First-principles data

Mg2(PO4)(OH) in Pnma by HSE06 => theoretical band-gap energy 7.02 eV
ordered Ga₀.₅Al₀.₅Sb in R3m, No. 160 by r2SCAN+rVV10 => theoretical density 4.90 g/cm³, energy relative to competing phases 3 meV per atom, cohesive energy (E_coh) 3.31 eV atom⁻¹
Ca(HF)(AsF₆)₂ in P2₁/c, No. 14 by r2SCAN => me* at 9° from the ab-plane normal 1.1 m₀, me* at 9° from a 1.1 m₀, electron m* (∥ b) 1.2 m₀
C18H14Cl2N2Zn in P-1 by r2SCAN+rVV10 => theoretical minimum direct energy gap 3.04 eV
ordered Sr₀.₅Ca₀.₅Ni₂ in F4̄3m, No. 216 by r2SCAN => volume dependence of the magnetic moment, ∂ln m/∂ln V 5.57, hydrostatic bulk modulus 90.3 GPa
Cs3PbCd2Br9 in P-3m1 by r2SCAN+rVV10 => CBM effective mass 0.27 m₀
TaNi₂B₂ in I4/mmm, No. 139 by r2SCAN => Ta 5d electron count per atom (filled states) 3.9, EF-referenced center of mass of the occupied Ta 5d partial DOS -3.76 eV, Ni 3d electron count per atom (filled states) 8.7, EF-referenced center of mass of the occupied Ni 3d partial DOS -2.94 eV, B 2p electron count per atom (filled states) 2.8, EF-referenced center of mass of the occupied B 2p partial DOS -4.81 eV
Sc₄Rh₂PtAu in R3̄m, No. 166 by r2SCAN => ħω_p (intraband, unscreened) 6.18 eV, position of the lowest plasmon resonance 12.06 eV, plasmonic figure of merit −ε′/ε″ at 633 nm 0.78, solar-weighted absorptance of an optically thick sample 36 %, luminous transmittance of a 10 nm thick film 56 %, spectral width of the hyperbolic regime 0.00 eV
Ta₂Co₂Rh in P4/mbm, No. 127 by r2SCAN => mean Co spin magnetic moment including the spin polarization it induces 0.35 μ_B
MgAl2SnO6 in P-3m1, at 6 GPa by HSE06+D3 => average volume per atom 10.4 A^3/atom
AuGaSe₂ in P4₂/m, No. 84, +2% biaxial strain in the (110) plane, other dimensions held by PET-OMat-S (machine-learned potential) => lowest zone-center optical phonon frequency (negative if imaginary) 40.49 cm⁻¹
FeCo₂Ga in Fm3̄m, No. 225, -0.75% uniaxial strain along [111] by HSE06 => lowest zone-center optical phonon frequency (negative if imaginary) 197.6 cm⁻¹
a-(TiO₂)₀.₈₁₇(Nb₂O₅)₀.₁₁₂(Bi₂O₃)₀.₀₇₁ by r2SCAN+rVV10 (remark: a learned potential made the glass) => harmonic cV at 100 K 0.201 J g⁻¹ K⁻¹, harmonic cV at 150 K 0.314 J g⁻¹ K⁻¹, harmonic cV at 200 K 0.403 J g⁻¹ K⁻¹, harmonic cV at 250 K 0.470 J g⁻¹ K⁻¹, harmonic cV at room temperature 0.519 J g⁻¹ K⁻¹, harmonic cV at 400 K 0.583 J g⁻¹ K⁻¹
P-6m2 InSe(0001) on P-3m1 CaMg2N2(0001) by r2SCAN+rVV10 => work per unit area to separate the interface into two free surfaces 0.41 J/m2, minimum distance across the interface d_min 2.95 Å, interfacial dipole energy 1.12 eV
Ti₃Se₄ in P6₃/m, No. 176 by PBEsol+DMFT => largest persistent d-electron local moment in the paramagnet 0.199 μ_B, highest instantaneous on-site magnetic moment of the d electrons 1.601 μ_B
Pd3Ag2Pb in Cmmm by PBEsol => average volume per atom 16.6 A^3/atom